DFT-r2SCAN run on La3Ga5SnO14 (P321) finished: largest electrons' part of the Pockels coefficient = 0.64 pm/V